Calculated properties

Crystal; Space group; Case; Method; Result
tetragonal francium magnesium hydride Fr2MgH4; I4/mmm, No. 139; neutral vacant hydrogen site (5-fold site), supercell of 63 atoms; HSE; "theoretical largest eigenvalue gap in the neighborhood of the Fermi level 2.422 eV; theoretical gap between the highest occupied and lowest unoccupied levels 1.158 eV; net spin magnetisation per cell 1 Bohr magnetons; largest on-site spin moment 0.023 Bohr magnetons"
trigonal potassium ruthenium oxide KRu2O6; P-31m, No. 162; -; r²SCAN; "Ru 4d PDOS at EF (states/eV/Ru atom) 0.41; O 2p PDOS at EF (states/eV/O atom) 0.14"